First-principles data

MgHf4Zn (P4/mmm)
functional: r2SCAN
closest Hf–Zn contact distance: 2.88 Å
minimum Hf–Hf interatomic distance: 3.06 Å
minimum Mg–Mg interatomic distance: 3.19 Å

CeHgSbO (P4/nmm)
functional: r2SCAN
closest Ce–O contact distance: 2.42 Å
closest Hg–Sb contact distance: 2.94 Å

Sc2CoRu5B2 (P4/mbm)
functional: r2SCAN
closest Ru–B contact distance: 2.18 Å
closest Co–Ru contact distance: 2.56 Å
closest Sc–B contact distance: 2.64 Å

C5H4ClNO3S (P21/c)
functional: r2SCAN+rVV10
closest H–N contact distance: 1.04 Å
closest C–H contact distance: 1.08 Å
minimum C–C interatomic distance: 1.38 Å
closest O–S contact distance: 1.45 Å
closest C–Cl contact distance: 1.71 Å